{"formula": "CsAlTe2", "sg": "C2/c", "xc": "r2SCAN+rVV10", "conventional cell volume (Z = 4) [Å³]": 640.0}
{"formula": "Ge1 Si7", "sg": "Amm2, no. 38", "xc": "DFT (LDA)", "volume of the conventional unit cell [Å³]": 317.0, "number of formula units Z": 2, "volume per atom [Å³]": 19.81}
{"formula": "Mo2 S8 Zr1", "sg": "P3̄m1, no. 164", "xc": "GFN1-xTB (tight binding)", "unit cell volume [Å³]": 264.9, "number of atoms in the cell": 11}
{"formula": "Co2 Ru5", "sg": "R3̄m, no. 166", "xc": "DFT-r2SCAN", "unit cell volume (hexagonal axes) [Å³]": 271.9, "number of atoms in the cell": 21}
{"formula": "Hg3 S1 Te2", "sg": "Cm, no. 8", "xc": "DFT-HSE06", "cell volume [Å³]": 385.1, "number of formula units Z": 2, "volume per atom [Å³]": 32.09}
{"formula": "Suzuki-type Na₆MnCl₈", "xc": "DFT-PBEsol", "conventional cell volume [Å³]": 1385, "number of atoms in the cell": 60, "volume per atom [Å³]": 23.08}
{"formula": "ZnGaAlS4", "sg": "I-4", "xc": "DFT-r2SCAN", "volume of the conventional unit cell (14 atoms) [Å³]": 292.9}
{"formula": "Os1 P1 Pa1", "sg": "P3̄m1, no. 164", "xc": "DFT-r2SCAN", "unit-cell volume [Å³]": 110.1, "number of atoms in the cell": 6, "volume per atom [Å³]": 18.35}
{"formula": "In1 N3 Sc2", "sg": "Immm, no. 71", "xc": "MACE-MPA-0 (machine-learned potential)", "unit-cell volume [Å³]": 142.7, "number of atoms in the cell": 12}
{"formula": "PtGe (platinum monogermanide)", "sg": "P3m1, no. 156", "xc": "DFT-r2SCAN", "volume of the conventional unit cell [Å³]": 112.0, "number of formula units Z": 3}
{"formula": "Al1 Cu1 S1 Te1", "sg": "I2₁2₁2₁, no. 24", "xc": "DFT-r2SCAN", "cell volume V [Å³]": 361.7, "number of atoms in the cell": 16, "volume per atom [Å³]": 22.61}
{"formula": "Mo3 Ti1", "sg": "Cmcm, no. 63", "xc": "PET-OMat-S (machine-learned potential)", "unit-cell volume (16 atoms) [Å³]": 251.6, "volume per atom [Å³]": 15.73}
{"formula": "Mg3AsBr3", "sg": "Pm-3m", "xc": "r2SCAN+rVV10", "unit cell volume [Å³]": 163.2, "number of atoms in the cell": 7, "volume per atom [Å³]": 23.31}
{"formula": "Ca5Zn12GaSb12", "sg": "P-31m", "xc": "HSEsol", "volume of the unit cell [Å³]": 1475, "number of atoms in the cell": 60}
{"formula": "Al2 Bi4 Ga3 Sb1", "sg": "P1, no. 1", "xc": "r2SCAN+D4", "conventional cell volume (10 atoms) [Å³]": 311.0}
{"formula": "Be4 O1 Te3", "sg": "P4̄3m, no. 215", "xc": "DFT (LDA)", "unit cell volume (Z = 1) [Å³]": 135.5}
{"formula": "Cl2 F4 Rb2 W1", "sg": "P4/mmm, no. 123", "xc": "PET-MAD-S 1.6 (machine-learned potential)", "remark": "doubtful: it relaxed to a cell whose proportions differ from the given one's by over 8%", "unit cell volume [Å³]": 189.1, "number of atoms in the cell": 9}
{"formula": "calcite-type cadmium(II) carbonate", "xc": "HSEsol", "cell volume (hexagonal axes) [Å³]": 336.3, "number of formula units Z": 6, "volume per atom [Å³]": 11.21}
{"formula": "BaNiF6", "sg": "R-3m", "xc": "PET-OMAD-S (machine-learned potential)", "unit cell volume (hexagonal axes) [Å³]": 321.7, "number of formula units Z": 3, "volume per atom [Å³]": 13.40}
{"formula": "C3 Hf2 Nb1", "sg": "P3̄m1, no. 164", "xc": "DFT-r2SCAN", "cell volume V (Z = 1) [Å³]": 72.18}
{"formula": "O2 Sn3 Sr9", "sg": "P3̄m1, no. 164", "xc": "DFT-r2SCAN", "unit-cell volume [Å³]": 427.7, "number of atoms in the cell": 14}
{"formula": "Ta2W3Sn", "sg": "Cmmm", "xc": "DFT-PBEsol", "cell volume V [Å³]": 202.9, "number of formula units Z": 2}
{"formula": "LiCoO2", "sg": "P4/mmm", "xc": "SevenNet-0 (machine-learned potential)", "volume of the conventional unit cell (Z = 1) [Å³]": 34.87, "volume per atom [Å³]": 8.719}
{"formula": "Al2 N7 Sc4 Y1", "sg": "C2/m, no. 12", "xc": "DFT-PBE", "unit cell volume (Z = 2) [Å³]": 314.8}